Nb6Ni7Ga6 [P3m1] was studied in PBE, where its density equals 7.87 g/cm³, its energy above competing phases equals 23 meV/atom, its cohesive energy equals 5.14 eV/atom and its states at Fermi level equals 0.18 per eV per atom.
LiYb2Pb [Fm-3m] was studied in r2SCAN, where its density equals 8.57 g/cm³, its energy above competing phases equals 35 meV/atom, its cohesive energy equals 2.56 eV/atom and its states at Fermi level equals 0.84 per eV per atom.
Within r²SCAN+rVV10, Zr4RhAs [I422] is found to have a density of 7.69 g/cm³, a cohesive energy of 6.27 eV/atom and a states at Fermi level of 0.723 per eV per atom.
Within rev-vdW-DF2, matlockite-type barium hydride chloride is found to have a density of 4.22 g/cm³ and an energy above competing phases of -43 meV/atom. When BaHCl (P4/nmm) is measured, the density is 4.15 g/cm³ (PbFCl type).